Calculated properties

the FeP$_{2}$ (010)/hexagonal MoTe$_{2}$ (0001) interface was studied in r2SCAN+rVV10 with HSE06 band edges, where its valence-band offset (film minus the substrate) equals -0.915 eV and its conduction-band offset (film minus the substrate) equals -0.509 eV.
Within r2SCAN+rVV10 with HSE06 band edges, the hexagonal CuAlO$_{2}$ (10-10)/Si$_{3}$Ge (110) [diamond structure (100)] interface is found to have a valence-band offset (film minus the substrate) of -1.54 eV and a conduction-band offset (film minus the substrate) of 1.14 eV.